First-principles data

We ran r²SCAN on Ce<sub>4</sub>N<sub>2</sub>Se<sub>3</sub> (C2/c, monoclinic) (at 600 K) and found that its lattice heat conductivity is 1.2 W/mK, its lattice thermal conductivity κ<sub>l</sub> in the absence of isotopic disorder is 1.2 W/mK, its lattice thermal conductivity κ<sub>L</sub> for 100 nm grains is 0.98 W/mK, its thermal diffusivity α (lattice only) is 0.70 mm²/s, its ρc_v is 1.67 MJ/(m³ K) and its heat-capacity-weighted mean anharmonic linewidth relative to frequency (%) is 3.0.
When Cs<sub>2</sub>S<sub>2</sub> (Immm, orthorhombic) is calculated with r2SCAN+rVV10 and r2SCAN, the strongest IR peak position is 127 cm^-1, the absolute infrared intensity of the most intense band is 119 km/mol, the infrared intensity sum is 322 km/mol and the ω<sub>LO</sub>,max is 170 cm^-1.
When C6Cl4S6Ru2 (C2/m) (at 2 GPa) is calculated with rVV10, the directionally averaged hole effective mass (harmonic mean) is 1.101 m_0.
When a sheet of TeS2 (C2) (2 layers) is calculated with rev-vdW-DF2, the cleaving energy is 0.4 J/m2.
We ran HSE on Na<sub>3</sub>VOS<sub>3</sub> (Cmc2<sub>1</sub>, orthorhombic) and found that its calculated energy gap is 2.9 eV.
When In<sub>3</sub>S<sub>4</sub> (C2/m, monoclinic) is calculated with r²SCAN, the bulk modulus is 50 GPa.
When amorphous La89Hf11 oxide is calculated with r2SCAN+rVV10 (remark: a learned potential made the glass), the mass density is 6.553 g/cm³, the elastic modulus is 81.3 GPa, the average coordination number of the cations is 6.43, the mean nearest-neighbour bond distance is 2.421 Å and the formation energy is -3.68 eV per atom.
We ran r2SCAN + SOC on Ga<sub>4</sub>AlSb<sub>5</sub> (R3m, rhombohedral) (remark: The undoped crystal's own electrons and holes change the coefficient by 10 μV/K or more up to 10¹⁸ per cm³ at 600 K and up to 10¹⁹ at 900 K, and the second set's often at heavier doping and lower temperature too. Those values, of which some even have their sign reversed, hang on the gap, and on giving electrons and holes the same relaxation time. r2SCAN usually makes a gap too narrow. HSE06 gives these bands a gap of 0.76 eV) and found that its undoped Seebeck coefficient at room temperature in the density-of-states scattering model is -672 uV/K, its undoped Seebeck coefficient at 600 K in the density-of-states scattering model is -335 uV/K and its undoped Seebeck coefficient at 900 K in the density-of-states scattering model is -229 uV/K.
We ran r2SCAN+rVV10 on C2H7BF4N4O (P21/c) and found that its m*<sub>DOS</sub> (electrons) is 15 m_0, its effective conduction band density of states (300 K) is 1.5e+21 per cm³, its spacing of the two lowest CBs is 0.00 eV, its m<sub>h</sub>* is 24 m_0, its m<sub>h</sub>* (DOS) is 22 m_0 and its N<sub>v</sub> at room temperature is 2.6e+21 per cm³.
When Sc<sub>4</sub>RhPd<sub>2</sub> (Cmmm, orthorhombic) is calculated with r²SCAN, the spectral position of the reflectivity minimum is 430 nm and the dip reflectivity R<sub>dip</sub> is 32 %.
When tetragonal LaVO<sub>4</sub> is calculated with GGA-PBEsol, the calculated smallest valence-to-conduction band gap at the same k-point is 3.036 eV.
When MoSe<sub>2</sub> (P-6m2, hexagonal) is calculated with revPBE0, the calculated smallest valence-to-conduction band gap at the same k-point is 2.674 eV. When MoSe2 (P63/mmc) is measured, the smallest direct gap is 1.55 eV (single crystal, 300 K, A exciton transition energy, exciton binding not added, piezoreflectance).
We ran r²SCAN on PtGeSe (Pca2<sub>1</sub>, orthorhombic) and found that its lattice vibrational free energy at 50 K is 33 meV atom⁻¹, its lattice vibrational free energy at 100 K is 30 meV atom⁻¹, its lattice vibrational free energy at 200 K is 13 meV atom⁻¹, its lattice vibrational free energy at 298 K is -15 meV atom⁻¹, its lattice vibrational free energy at 600 K is -143 meV atom⁻¹ and its lattice vibrational free energy at 1000 K is -371 meV atom⁻¹.
We ran r2SCAN shifted to the HSE06 gap on RbPrBeF6 (P21/m) and found that its long-wavelength refractive index is 1.46, its electronic contribution to the dielectric constant is 2.13, its RI at 589 nm is 1.47, its optical anisotropy Δn in the long-wavelength limit is 0.012, its Δn(589 nm) is 0.012 and its Abbe no. is 100.
We ran r²SCAN on MgCd<sub>3</sub>S<sub>4</sub> (C2/m, monoclinic) and found that its lowest optical phonon frequency at Γ (imaginary shown as negative) is 73.33 cm^-1.
When KAg2GaF6 (P21/c) is calculated with r²SCAN, the Ga 4p orbital occupancy per atom is 0.6, the occupied Ga 4p band center relative to the valence band maximum is -4.98 eV, the F 2p orbital occupancy per atom is 5.6 and the occupied F 2p band center relative to the valence band maximum is -3.65 eV.
We ran r2SCAN with HSE06 band edges on a N dopant on a S site (NS) in Al<sub>2</sub>CS (P-4m2, tetragonal) (in the growth that favours it most) (remark: further charges may be stable) and found that its ΔE<sub>f</sub>(q = 0) with the Fermi energy at the VBM is 2.77 eV and its ΔE<sub>f</sub>(q = -1) with the Fermi energy at the VBM is 3.13 eV.
We ran r²SCAN on MnInCr<sub>4</sub>S<sub>8</sub> (F-43m, cubic) and found that its imaginary part of the interband dielectric function at 3 eV is 6.5 and its imaginary part of the interband dielectric function at 5 eV is 7.8.
We ran GGA-PBEsol on Rh<sub>4</sub>CuAl<sub>5</sub> (P4/mmm, tetragonal) and found that its lowest optical phonon frequency at Γ (imaginary shown as negative) is 78.88 cm^-1, its phonon contribution to the basal-plane electrical resistivity at room temperature is 5.846 μΩ cm, its phonon-limited electrical resistivity ρ<sub>c</sub> at room temperature is 6.129 μΩ cm, its electron-phonon coupling constant λ is 0.130 and its mean free path l<sub>e</sub> of conduction electrons at room temperature is 41.38 nm.
When Ca<sub>2</sub>La<sub>8</sub>Cr<sub>5</sub>Ti<sub>5</sub>O<sub>30</sub> (P-1, triclinic) is calculated with HSE, the largest sphere-integrated Cr moment magnitude is 2.41 μ_B and the largest sphere-integrated Ti moment magnitude is 0.63 μ_B.
When SiSSe (Cmmm, orthorhombic) is calculated with PBEsol+D3, the V/N is 23 Å^3/atom.
When the (001) surface of Y4Ni6Al23 (C2/m) (ending in Al over Al and Al) is calculated with r²SCAN, the surface energy is 1.4 J/m2.
When Sc2ZrGa6 (P6/mmm) is calculated with r²SCAN, the mean atoms-in-molecules (AIM) charge on Sc is 1.42 e, the mean atoms-in-molecules (AIM) charge on Zr is 1.30 e and the mean atoms-in-molecules (AIM) charge on Ga is -0.69 e.
We ran r2SCAN+rVV10 on Pb<sub>2</sub>In<sub>3</sub>PaTe<sub>6</sub> (C2/m, monoclinic) and found that its heat of formation is -0.5 eV per atom.
When Cu3MoO6 (P-1) is calculated with r²SCAN, the ρ is 5.68 g/cm³, the energy relative to competing phases is 99 meV atom⁻¹ and the atomisation energy per atom is 4.63 eV per atom.
When Mg<sub>3</sub>ZnCd (Cm, monoclinic) is calculated with SCAN (remark: doubtful: it includes the strain energy of another functional's geometry), the enthalpy of mixing ΔH<sub>mix</sub> from the Immm end members Mg<sub>3</sub>Zn<sub>2</sub> and Mg<sub>3</sub>Cd<sub>2</sub> is 9.270 meV atom⁻¹.
We ran r²SCAN on NaLiRuCl<sub>6</sub> (P-31c, trigonal) and found that its electric field gradient V<sub>zz</sub> at Cl is 18.0 ×10²¹ V/m², its chlorine electric field gradient (EFG) asymmetry parameter is 0.33, its Cl quadrupolar coupling constant C<sub>Q</sub> (absolute value) is 35.6 MHz and its highest NQR transition frequency for Cl is 18.1 MHz.
We ran HSE06 + SOC on holes in GaAl3N4 (Pmn21) and found that its Seebeck coefficient at room temperature and a carrier concentration of 1e+18 cm⁻³ is 542 uV/K, its Seebeck coefficient at room temperature and a carrier concentration of 1e+19 cm⁻³ is 346 uV/K, its Seebeck coefficient at room temperature and a carrier concentration of 1e+20 cm⁻³ is 168 uV/K and its Seebeck coefficient at room temperature and a carrier concentration of 1e+21 cm⁻³ is 88 uV/K.
We ran r2SCAN with HSE06 band edges on a vacancy on the O sublattice (VO) in Sr<sub>2</sub>Bi<sub>2</sub>O<sub>5</sub> (P2<sub>1</sub>/m, monoclinic) (site 4f at 0.17 0.51 0.41) (remark: further charges may be stable) and found that its charge-state transition level (2+/+) referenced to the VBM is 1.48 eV, its charge-state transition level (2+/+) under the CBM is 1.73 eV, its charge-state transition level (+/0) referenced to the VBM is 1.90 eV and its charge-state transition level (+/0) under the CBM is 1.32 eV.
When Ag<sub>2</sub>ZnSiTe<sub>4</sub> (I-4, tetragonal) is calculated with r2SCAN+rVV10 and r2SCAN, the position of the strongest Raman peak is 151 cm^-1, the percentage share of the strongest Raman line in the spectrum's area is 46, the absolute Raman scattering efficiency of the strongest line is 9400 ×10⁻⁹ per cm per sr, the combined scattering efficiency of all Raman-active modes is 21000 ×10⁻⁹ per cm per sr and the isotropic average of the electronic dielectric tensor is 9.25.
We ran r²SCAN on Fe<sub>2</sub>IrGe (F-43m, cubic) and found that its mean atoms-in-molecules (AIM) charge on Fe is 0.43 e, its mean atoms-in-molecules (AIM) charge on Ir is -1.12 e and its mean atoms-in-molecules (AIM) charge on Ge is 0.26 e.
We ran r2SCAN+rVV10 on LaAgGeTe<sub>3</sub> (P2<sub>1</sub>/m, monoclinic) and found that its u<sub>rms</sub>(Ge) along a at 298 K is 0.135 Å, its rms vibrational amplitude of Ge in the b direction at 298 K is 0.133 Å, its Ge c-axis RMS displacement at 298 K is 0.142 Å, its u<sub>rms</sub>(Te) along a at 298 K is 0.110 Å, its rms vibrational amplitude of Te in the b direction at 298 K is 0.099 Å and its Te c-axis RMS displacement at 298 K is 0.107 Å.